| formula | symmetry | theory | result |
|---|---|---|---|
| (NH₄)₂NbCl₆ | Fm3̄m | r2SCAN+rVV10 shifted to the HSE06 gap | α_direct at λ = 589 nm 0.026 per μm; ideal solar cell efficiency for a 0.5 μm thick absorber with direct absorption only 9.9 % |
| Ag₃(SeO₄)F | P4̄3m | r2SCAN shifted to the HSE06 gap | α_direct at λ = 589 nm 0.00 per μm; ideal solar cell efficiency for a 0.5 μm thick absorber with direct absorption only 3.1 % |
| Ca₃ZnPu₂N₆ (calcium zinc plutonium nitride) | C2/m | r2SCAN shifted to the HSE06 gap | α_direct at λ = 589 nm 0.00 per μm |